Computed values

| Compound | Method | Largest imaginary phonon frequency (r2SCAN+U, reported as negative, 0 if none) [cm⁻¹] | Highest lattice vibrational frequency from r2SCAN with a Hubbard U correction [cm⁻¹] | r²SCAN+U mean phonon frequency ⟨ω⟩ [cm⁻¹] | High-to-low edge ratio of the lowest vibrational band gap in r2SCAN with a Hubbard U correction (1 if no gap exists) | Vibrational zero-point energy at the r2SCAN+U level [meV atom⁻¹] | Vibrational entropy at 298 K (r2SCAN+U) [J/(mol K)] |
|---|---|---|---|---|---|---|---|
| O3-LiVO2 | harmonic phonons (r2SCAN+U, with PBEsol+U's Born charges) | 0 | 687 | 374 | 1 | 69.6 | 62.0 |